Compound	Symmetry	Case	Method	Remark	Result
K2SnSb2Se6	P-3, trigonal	Sb-121 Moessbauer spectrometry	r2SCAN+rVV10	-	antimony isomer shift referenced to InSb -4.11 mm/s; eQV_zz(Sb) 10.23 mm/s; EFG V_zz (Sb) -23.3 ×10²¹ V/m²; antimony electric field gradient (EFG) asymmetry parameter 0.00
WO3	P212121, orthorhombic	at a temperature of 300 K	r²SCAN	-	third-order anharmonic force in classically sampled thermal configurations as a percent of the harmonic force 13; % of heat-carrying phonon scattering from 4ph processes 6; percentage contribution of tunneling to thermal conductivity 6
RhAlBr6	C2, monoclinic	-	rVV10	-	lowest zone-center optical phonon frequency (negative if imaginary) 70.07 cm^-1
TmMn6Ge6	P6/mmm, hexagonal	-	r²SCAN	-	d_NN(Mn–Ge) 2.51 angstrom; nearest-neighbour Ge–Ge distance 2.54 angstrom; d_NN(Tm–Ge) 2.79 angstrom
AgAuTeSe3	P21/m	-	r2SCAN+rVV10 with HSE06 band edges	-	n-type doping limit below the CBM -0.46 eV
GdAl0.25Sc0.75O3	Pnma	random alloy	r²SCAN	-	average nearest-neighbor distance d(Al–O) 1.96 angstrom; average nearest-neighbor distance d(Sc–O) 2.09 angstrom
V2Mo	C2/m, monoclinic	-	r²SCAN	metallic, and in good metals electrons carry most of the heat	Pugh's ductility index (B/G) 4.00; longitudinal sound velocity v_L 6.09 km s⁻¹; shear wave velocity 2.64 km s⁻¹; average sound speed v_avg 2.98 km s⁻¹; Debye temperature θ_D 368 K; minimum lattice thermal conductivity κ_min 1.1 W m-1 K-1
La5Sn3C	P63/mcm, hexagonal	-	r²SCAN	-	calculated band-gap energy (incl. SOC) 0.00 eV
MgHgSe2	R-3m	-	r²SCAN	-	volume per atom 28.2 Å³ per atom
MgZn7	Fm-3m, cubic	-	r²SCAN	-	ε_2 at 3 eV excluding the intraband (Drude) term 6.8; ε_2 at 5 eV excluding the intraband (Drude) term 1.6
KInSiSe2S	C2/m, monoclinic	-	r2SCAN+rVV10 shifted to the HSE06 gap	-	refractive index at 589 nm at 21° to the c axis 2.69; refractive index for 589 nm light polarised at an angle of 55° to the a-axis 2.82; index of refraction for b-polarized light (589 nm) 2.94
tetragonal MgF2(101)/rhombohedral MoS2(0001) interface	-	-	r2SCAN+rVV10	-	interface separation energy 0.29 J m-2; minimum interfacial distance 2.96 angstrom; dipole-induced potential shift at the interface 0.13 eV